Calculated properties

## HfPt8Cu2 (space group C2/m, #12)
DFT-r2SCAN results
energy above hull: 59 meV/atom
cohesive energy: 5.88 eV/atom
states at Fermi level: 0.73 per eV per atom
unenhanced Sommerfeld coefficient: 18.8 mJ/(mol K²)
density: 18.7 g/cm³
formation energy with spin-orbit coupling: -0.440 eV/atom

## RuCo2AlC (space group P4/mmm, #123)
PBEsol+DMFT results
electronic heat capacity coefficient γ: 13.400 mJ/(mol K²)

## NaRhGa (space group P4/nmm, #129)
PBEsol+DMFT results
electronic heat capacity coefficient γ: 2.244 mJ/(mol K²)

## Sr2SbF (space group Cmcm, #63)
PET-MAD, harmonic, at constant volume, on a structure that the potential relaxed and DFT didn't results
harmonic heat capacity at 298 K by a learned potential: 95.2 J/(mol K)

## CH8BeF4LiNO (space group P21/c, #14)
r²SCAN+rVV10 results
vibrational entropy (50 K): 22 J/(mol K)
vibrational entropy (100 K): 71 J/(mol K)
vibrational entropy (200 K): 160 J/(mol K)
vibrational entropy (298 K): 233 J/(mol K)
vibrational entropy (600 K): 405 J/(mol K)
vibrational entropy (1000 K): 563 J/(mol K)

## amorphous Hf0.77Si0.15Zr0.08OxNy (N/(N+O) = 0.22)
r²SCAN+rVV10 results
remark: a learned potential made the glass
vibrational entropy at 300 K: 2.35 k_B per atom
zero-point energy: 73.3 meV/atom

## SrSnSe2 (space group R-3m, #166)
DFT-PBEsol results
lowest optical phonon at the zone centre (negative if imaginary): 58.10 cm⁻¹
mean linear thermal expansion coefficient at 300 K: 17.91 10⁻⁶/K
mean Grüneisen parameter at 300 K: 1.884
heat capacity at constant pressure at 300 K: 100.56 J/(mol K)
entropy at 298.15 K: 178.60 J/(mol K)

## amorphous P11Se89
r²SCAN+rVV10 results
remark: a learned potential made the glass
vibrational entropy at 300 K: 5.10 k_B per atom
zero-point energy: 27.6 meV/atom